When Na2B8O13 (P21/c) is calculated with optB86b-vdW, the unit cell volume is 956.8 Å³ and the number of formula units Z is 4.